Q: What does PBEsol+DMFT give for B2 Fe1 (space group P6_3/mmc)?
A: The Sommerfeld parameter γ is 3.015 mJ/(mol K²).